Computed values

With HSE06+D3, we obtain for C8H4N2 [P21/c] a unit cell volume of 319.6 Å³ and a number of formula units Z of 2.

Calculations on Sn6Ge8SiC5 [Pm] with LDA yield a unit cell volume of 380.8 Å³ and a number of formula units Z of 1.